Simulation summary

compound & space group & theory & result \\
\hline
rhombohedral Y$_3$ZrCo$_8$ & R3m & r²SCAN & volume of the unit cell (hexagonal axes, 36 atoms) 538.6 Å³; volume per atom 14.96 Å³ \\
GeSi3O8 & C2/m & rigid-ion Morse (force field) & conventional cell volume 206.7 Å³; number of formula units Z 2 \\
trigonal CaScMn$_2$Ge$_2$ & P-3m1 & r²SCAN & volume of the unit cell (6 atoms) 117.6 Å³ \\
rhombohedral Tl$_2$GeCl$_3$I$_3$ & R3m & rev-vdW-DF2 & unit cell volume (hexagonal axes) 877.9 Å³; number of formula units Z 3; volume per atom 32.51 Å³ \\
tetragonal La$_2$Pd$_4$GaSi$_3$ & P-4m2 & r²SCAN & volume of the conventional unit cell 186.3 Å³; number of formula units Z 1 \\
triclinic ordered InTe$_{0.25}$Se$_{0.25}$S$_{0.5}$ & P1 & HSE06+D3 & unit-cell volume 486.4 Å³; number of atoms in the cell 16 \\
InScO3 & C2/m & PBE & volume of the unit cell 263.2 Å³; number of formula units Z 4 \\
orthorhombic Co$_2$NiGe$_3$ & Cmmm & r²SCAN & volume of the conventional unit cell (Z = 2) 163.2 Å³ \\
cubic germanium(II) sulfide & Fm-3m & LDA & volume of the conventional unit cell 147.8 Å³; number of formula units Z 4 \\
tetragonal UNi$_4$P$_2$ & P4$_2$/mnm & r²SCAN & volume of the conventional unit cell 179.9 Å³; number of formula units Z 2 \\
hexagonal BiSeCl (bismuth selenide chloride) & P6$_3$mc & r2SCAN+D3(BJ) & unit cell volume 178.3 Å³; number of formula units Z 2 \\
ZnO (zinc monoxide) & - & PBEsol & cell volume 47.11 Å³; number of atoms in the cell 4 \\
hexagonal Mg$_3$CrN$_3$ & P6$_3$/mmc & r²SCAN & unit-cell volume 176.7 Å³; number of atoms in the cell 14 \\
triclinic In$_5$Al$_7$S$_{18}$ & P1 & HSE06 & conventional cell volume (Z = 1) 708.6 Å³ \\
orthorhombic ZrNiIr & Imma & r²SCAN & volume of the conventional unit cell (Z = 4) 183.2 Å³ \\
monoclinic Pb$_2$V$_2$O$_7$ (lead(II) pyrovanadate) & C2/m & r²SCAN & unit-cell volume 357.5 Å³; number of formula units Z 2 \\